## La5GaSe8 (I-4), holes
r2SCAN + spin-orbit coupling results
Seebeck coefficient S at T = 900 K and doping concentration 1e+18 cm⁻³: 674 μV K⁻¹
Seebeck coefficient S at T = 900 K and doping concentration 1e+19 cm⁻³: 477 μV K⁻¹
Seebeck coefficient S at T = 900 K and doping concentration 1e+20 cm⁻³: 280 μV K⁻¹
Seebeck coefficient S at T = 900 K and doping concentration 1e+21 cm⁻³: 90 μV K⁻¹

## MgSnSi2O6, sheet, two layers, parallel, Sn over Si
HSE12 results
remark: doubtful
VBM depth below vacuum: 4.41 eV

## NpHAt2 (R3m)
HSE06 hybrid DFT results
calculated band gap of the monolayer: 2.85 eV

## Zn2Ti2C (R-3m)
r2SCAN meta-GGA results
real part of the dielectric constant at a wavelength of 633 nm: -8.8
imaginary relative permittivity (2nk) at 633 nm: 26

## BaMnIrP2 (I-4m2)
r2SCAN meta-GGA results
stiffness coefficient c11: 133 GPa
stiffness coefficient c12: 18.7 GPa
stiffness coefficient c13: 60.9 GPa
stiffness coefficient c33: 111 GPa
stiffness coefficient c44: 38.5 GPa
stiffness coefficient c66: 35.8 GPa

## B2 OsTi
HSE06 + spin-orbit coupling results
intrinsic Seebeck coefficient at room temperature with DOS scattering: -1 μV K⁻¹
intrinsic Seebeck coefficient at 600 K with DOS scattering: -2 μV K⁻¹
intrinsic Seebeck coefficient at 900 K with DOS scattering: -1 μV K⁻¹

## C18H15N3O (P-1)
r2SCAN+rVV10 results
EFG Vzz (O): -14.7 ×10²¹ V/m²
EFG asymmetry (O): 0.22
magnitude of e²qQ/h at the O site: 9.12 MHz
position of the highest-frequency peak in the oxygen NQR spectrum: 2.71 MHz

## GaAg6Mg (P4/mmm)
r2SCAN meta-GGA results
absorptive part of the interband relative permittivity at 0.5 eV: 93
absorptive part of the interband relative permittivity at 0.75 eV: 41
absorptive part of the interband relative permittivity at 1 eV: 25
absorptive part of the interband relative permittivity at 1.25 eV: 13
absorptive part of the interband relative permittivity at 1.5 eV: 10
absorptive part of the interband relative permittivity at 2 eV: 7.3

## SnSrBa (Pnma), at T = 600 K
r2SCAN meta-GGA results
lattice thermal conductivity along the a axis within a single 100 nm grain: 0.45 W/(m·K)
intragranular κ_lat along the b axis (grain size 100 nm): 0.51 W/(m·K)
lattice contribution to the thermal conductivity along c within one grain of size 100 nm: 0.53 W/(m·K)

## AlZnV4C2(11-20) (P-6m2), slab thickness = 7.2 Å
r2SCAN+D3(BJ) results
WF: 3.72 eV

## SnNiNb(110) (F-43m), slab thickness = 12.6 Å
HSE06 hybrid DFT results
remark: doubtful: it includes the strain energy of another functional's geometry
surface energy: 1.52 J/m^2

## Ba2CaWN4 (Pmmn)
r2SCAN meta-GGA results
enthalpy of formation: -1.15 eV atom⁻¹

## PdMg2Sr (Cmcm)
r2SCAN meta-GGA results
magnitude of e²qQ/h at the Mg site: 5.31 MHz
position of the highest-frequency peak in the magnesium NQR spectrum: 1.49 MHz

## YNi3Ga2 (Cmmm)
LAK results
remark: doubtful: it includes the strain energy of another functional's geometry
enthalpy of formation: -0.46 eV atom⁻¹

## La3BiPN (P21/m)
r2SCAN+rVV10 results
EFG Vzz (Bi): 26.4 ×10²¹ V/m²
EFG asymmetry (Bi): 0.37
magnitude of e²qQ/h at the Bi site: 269 MHz
position of the highest-frequency peak in the bismuth NQR spectrum: 44.4 MHz
EFG Vzz (P): 0.64 ×10²¹ V/m²
EFG asymmetry (P): 0.03

## AlZnAsSe (R3m)
r2SCAN meta-GGA results
calculated electronic band gap: 2.00 eV